Computed values

We ran DFT (r2SCAN) on MnRh3Al2 (P-3m1) and found that its heat of formation is -0.97 eV atom⁻¹.